At the GW (G₀W₀@r2SCAN) level, V2O3 in C2/c shows a Z$_{VBM}$ of 0.62 and a quasi-particle pole strength at the conduction band bottom of 0.65.
According to GW (G₀W₀@r2SCAN), monoclinic Cu1 Ga1 S1 Se1 in Cc has a Z$_{VBM}$ of 0.71 and a quasi-particle pole strength at the conduction band bottom of 0.78.
At the GW (G₀W₀@r2SCAN) level, SrPtIrO6 in P312 shows a Z$_{VBM}$ of 0.69 and a quasi-particle pole strength at the conduction band bottom of 0.67.
At the GW (G₀W₀@r2SCAN) level, RhSbS in P213 shows a Z$_{VBM}$ of 0.76 and a quasi-particle pole strength at the conduction band bottom of 0.75.